Simulation summary

The C_i–Be_C pair in C (Fd-3m, no. 227) was studied in hybrid DFT (HSE06) (remark: Be_C–C_i(+2) has rearranged away from the named sites), where its total spin moment for q = +2 equals 0 μ_B. Within hybrid DFT (HSE06), the H_i–Ga_Al pair in theta-Al2O3 is found to have a total spin moment for q = +1 of 0 μ_B and a total spin moment for q = -1 of 0 μ_B. Ta on Hf's site next to a vacancy of Zr in HfZrO4 (Pc) (an ordered alloy) was studied in hybrid DFT (HSE06) (remark: some electrons of Ta_Hf–v_Zr(-7) may be the host's own; Ta_Hf–v_Zr(-7) may not be converged; Ta_Hf–v_Zr can rearrange into a lower defect), where its total spin moment for q = -7 equals 0 μ_B. Within hybrid DFT (HSE06), the V_N–Li_Al pair in wurtzite AlN is found to have a total spin moment for q = +2 of 1 μ_B, a total spin moment for q = +1 of 0 μ_B, a total spin moment for q = 0 of 1 μ_B, a total spin moment for q = -1 of 0 μ_B and a total spin moment for q = -2 of 1 μ_B.